Mn2Ge3O8 (C2/m), at 600 K | r2SCAN+U | frequency below which phonons contribute 50% of κL in 100 nm grains 90 1/cm | frequency below which phonons contribute 90% of κL in 100 nm grains 276 1/cm